DFT results

We ran PBEsol on the (010) surface of BiGaSe3 (P21/m) (7.8 Å film) (remark: doubtful: the cells may differ in a second way, such as a distortion that only some of them made, so their differences needn't come from the stated change) and found that its surface energy is 0.28 J/m².

When the (110) surface plane of half-Heusler MgNiSb (non-spin-polarized) is calculated with r2SCAN, the surface energy is 1.10 J/m².

We ran r2SCAN on the (001) surface plane of tetragonal Sc₄NbN₅ (I4/m, no. 87) and found that its surface energy is 1.39 J/m².

We ran TM on the (001) surface plane of tetragonal ZrCoGe (P4/nmm, no. 129) (12.8 Å thick layer) (remark: doubtful: it includes the strain energy of another functional's geometry) and found that its surface energy is 1.70 J/m².